Q: What does HSE06 + SOC give for ordered Na0.5Li2.5Sn2 (space group R3m)?
A: The undoped Seebeck coefficient at room temperature is -9 μV/K, the undoped Seebeck coefficient at 600 K is -16 μV/K and the undoped Seebeck coefficient at 900 K is -21 μV/K.

Task: estimate the DFT (r2SCAN) result for Au3Zn4 (space group R-3m).
Answer: Drude plasma energy ħΩ_p 6.96 eV, root-mean-square Fermi velocity 11.0 ×10⁵ m/s, product of electrical resistivity ρ and carrier mean free path λ 11.9 ×10⁻¹⁶ Ω m², lowest plasma frequency ω_p 5.72 eV, maximum plasma frequency 7.51 eV and best-axis ρλ 10.7 ×10⁻¹⁶ Ω m²

Task: estimate the DFT (PBEsol) result for A15 Nb3Pb.
Answer: magnetic moment per atom 0.00 μ_B/atom

Task: estimate the DFT (r2SCAN) result for FeRh2Pt6 (space group P42/mnm).
Answer: volume 14.7 A^3/atom